DFT results

When Y2Zn2Pb in P4/mbm is calculated with PBEsol (remark: doubtful), the density of states within about 0.2 eV of the Fermi level is 0.516 states/eV per atom.
When Ta3Mo5 in Im-3m is calculated with LDA (VWN), the density of states within about 0.2 eV of the Fermi level is 0.510 states/eV per atom.
When Pt2PdAl in Fmmm is calculated with HSE06, the density of states within about 0.2 eV of the Fermi level is 0.410 states/eV per atom.
When Zr5In2Sn in I4/mmm is calculated with TM, the density of states within about 0.2 eV of the Fermi level is 0.877 states/eV per atom.
We ran r2SCAN-L on La2Y2Sn2O in I4/mmm and found that its density of states within about 0.2 eV of the Fermi level is 1.084 states/eV per atom.
When the (101) La5Cu4Zn surface in P4/mmm (3.5 Å film) is calculated with r²SCAN, the density of states within about 0.2 eV of the Fermi level is 1.179 states/eV per atom.
We ran SCAN on V2S3 in R-3c (remark: doubtful: the average over energy may be far from the value at the Fermi level itself, and can even change the other way) and found that its density of states within about 0.2 eV of the Fermi level is 0.592 states/eV per atom.
We ran r2SCAN+D3(BJ) on Pd2Sn3 in P63/mmc (-4.5% biaxial strain in the (10-10) plane) and found that its density of states within about 0.2 eV of the Fermi level is 0.286 states/eV per atom, its energy relative to the unstrained cell is 34.91 meV/atom and its mean in-plane stress, positive in tension is -5.937 GPa.
When HgCu8 in I4/mmm is calculated with PBEsol, the density of states within about 0.2 eV of the Fermi level is 0.303 states/eV per atom, the shear modulus (Hill average) is 48.35 GPa, the Young's modulus (Hill average) is 131.4 GPa, the elastic constant C11 is 228.4 GPa, the elastic constant C12 is 96.42 GPa and the elastic constant C13 is 139.2 GPa.
When B2 RhGa in Pm-3m is calculated with MS-PBEl, the density of states within about 0.2 eV of the Fermi level is 0.374 states/eV per atom and the mean Fermi velocity is 4.876 10⁵ m/s.
We ran HSE06 on ZrSi2 in P6422 and found that its density of states within about 0.2 eV of the Fermi level is 0.326 states/eV per atom.
We ran optPBE-vdW on the (010) Fr2N2Br surface in C2/m (9.9 Å film) and found that its density of states within about 0.2 eV of the Fermi level is 0.889 states/eV per atom.
We ran PBEsol on Zr3AgZn2 in P4/mmm (+0.8% biaxial strain in the (001) plane) and found that its density of states within about 0.2 eV of the Fermi level is 0.662 states/eV per atom, its energy relative to the unstrained cell is 0.460 meV/atom and its mean in-plane stress, positive in tension is 0.510 GPa.
When the (100) Ag2In surface in Pnma (11.9 Å film) is calculated with r2SCAN+D4 (remark: doubtful), the density of states within about 0.2 eV of the Fermi level is 0.357 states/eV per atom.
We ran HSE03 on TiZnPb2 in P4/mmm and found that its density of states within about 0.2 eV of the Fermi level is 0.507 states/eV per atom, its shear modulus (Hill average) is 18.99 GPa, its Young's modulus (Hill average) is 52.16 GPa, its elastic constant C11 is 101.5 GPa, its elastic constant C12 is 38.60 GPa and its elastic constant C13 is 55.37 GPa.
When Ru3CoAl4 in I4/mmm is calculated with PBEsol, the density of states within about 0.2 eV of the Fermi level is 0.660 states/eV per atom.